DFT results

- Ba5B4TeO14 (P4/mnc): HSE06 computed least direct gap 4.73 eV
- FeOCl (Pmmn), on the r2SCAN+U+rVV10 structure: CAM-B3LYP computed least direct gap 5.90 eV
- Rb3K5H8 (R-3m): HSE06 computed least direct gap 3.99 eV, computed band gap with spin-orbit coupling 3.99 eV
- C7H17EuO11 (P-1): r²SCAN+rVV10 computed least direct gap 0.68 eV